First-principles data

| formula | symmetry | case | functional | result |
|---|---|---|---|---|
| aluminium nitride | - | B<sub>Al</sub>–Ga<sub>Al</sub> | HSE06 | (0/+) defect level above the top of the valence band 0.53 eV; (0/+) defect level below the bottom of the conduction band 5.07 eV |
| Mg<sub>3</sub>GaN | Pm-3m | - | HSE06 | magnetic moment per atom 0.00 μB per atom |
| wurtzite cuprous hydride | - | - | r2SCAN | Cu-site V<sub>zz</sub> 0.48 ×10²¹ V/m²; copper electric field gradient (EFG) asymmetry parameter 0.00; absolute value of the nuclear quadrupole coupling constant of copper 2.55 MHz; highest nuclear quadrupole resonance frequency of copper 1.28 MHz; H-site V<sub>zz</sub> -0.041 ×10²¹ V/m²; hydrogen electric field gradient (EFG) asymmetry parameter 0.00 |
| GeVO<sub>4</sub> | I4<sub>1</sub>md | temperature: 300 | Boltzmann equation in the hybrid HSE06 | phonon ⟨Γ/ω⟩ at 300 K (HSE06, BTE) 1.87 % |
| ordered HgSe<sub>0.25</sub>S<sub>0.75</sub> (11-20) | P3<sub>2</sub>21 | - | r²SCAN+rVV10 | E<sub>surf</sub> 0.36 J/m2 |
| Sr2FeF6 | P21/c | - | r²SCAN+U | magnetic moment per atom 0.44 μB per atom |
| HfTi<sub>2</sub>Ni<sub>3</sub>PdAs<sub>4</sub> | Pm | - | HSE06 | calculated band-gap energy (incl. SOC) 0.00 eV |
| YCo3C | Pm-3m | - | r2SCAN | bulk modulus B 156 GPa |
| BaSr3Ir | P21 | (100) surface, ending in 2 Sr over Ir | r²SCAN+rVV10 | E<sub>surf</sub> 0.63 J/m2 |
| Pb<sub>2</sub>ZnSnTe<sub>4</sub> | P4/mmm | - | PBEsol | DOS within ~0.2 eV of E<sub>F</sub> 0.238 states/eV per atom |
| RbTlCaI<sub>4</sub> | I4mm | - | r²SCAN+rVV10 | energy above the convex hull 96 meV per atom; cohesive energy (E<sub>coh</sub>) 3.01 eV per atom; density 4.33 g/cm3; formation energy per atom including spin-orbit coupling -1.371 eV per atom |
| ScHCl | R-3m | atomically thin sheet, 3-layer-thick film | rVV10 | cleavage energy E<sub>cl</sub> 0.32 J/m2 |